With revPBE, we obtain for C on the N site (C_N) (site 1 of 3) in Ga4Al2N3P3 [#156] (11.1% C-doped) (remark: doubtful) a total spin moment per cell of 0.001 Bohr magnetons and a maximum local spin moment of 0.000 Bohr magnetons.
Calculations on a neutral vacant Si site (Va_Si) in Ge3Si3N8 [#174] (42-atom simulation cell) with r²SCAN+D3(BJ)-ATM yield a total spin moment per cell of 4 Bohr magnetons and a maximum local spin moment of 0.706 Bohr magnetons.